DFT results

Calculations on NbPtGe (P-62m) with DFT (r2SCAN) yield a closest Pt–Ge contact distance of 2.45 Å and a closest Nb–Ge contact distance of 2.69 Å.
Calculations on InAlPAs (Pmm2) (+1% biaxial strain in the (001) plane) with DFT (r2SCAN) yield a lowest zone-center optical phonon frequency (negative if imaginary) of 86.81 cm⁻¹, an isotropic average of the lattice thermal conductivity tensor at 300 K of 30.35 W/mK and a κ<sub>l</sub>,avg (300 K, no isotope scattering) of 30.45 W/mK.
With DFT (r2SCAN), we obtain for Ni<sub>3</sub>Ga<sub>2</sub>Al (P4/mmm) a bulk modulus of 178 GPa.
Calculations on Pd<sub>5</sub>In (P-62m) with optB88-vdW yield a N(E) within ~0.2 eV of E<sub>F</sub> of 0.823 states/eV per atom.